First-principles data

Compound & Symmetry & Functional & Remark & Formation energy [eV/atom] \\
\hline
K₂Ac₂NpS₆ & C2/m, no. 12 & r2SCAN+rVV10 & - & -2.06 \\
Ca₄GeS₅ & I4, no. 79 & DFT-HSE06 & doubtful: it includes the strain energy of another functional's geometry & -1.85 \\
Ga₄AlP₃As₂ & R3m, no. 160 & SCAN+rVV10 & doubtful: it includes the strain energy of another functional's geometry & -0.46 \\
Ag5Zn & R32 & DFT-r2SCAN & - & 0.00 \\
TaTiSn₂C₄ & P3m1, no. 156 & r2SCAN+rVV10 & - & 0.30 \\
BaPdAs & P6̄m2, no. 187 & r2SCAN-L & - & -1.02 \\
Y₂Mn₂FeCoGe₄ & C222, no. 21 & DFT-r2SCAN & - & -0.55 \\
CeAmZr₂O₇ & Imma, no. 74 & r2SCAN+U & - & -3.76 \\
Sr₂As₆O₁₁ & P1, no. 1 & DFT-r2SCAN & - & -1.78 \\
Zr8Pd3In & P4/mmm & DFT-r2SCAN & - & -0.43 \\
Mg₃Ti₂O₇ & Cmc2₁, no. 36 & DFT-r2SCAN & - & -3.12 \\
CsSc(SeO₃)₂ & P6₃mc, no. 186 & r2SCAN+rVV10 & - & -1.93 \\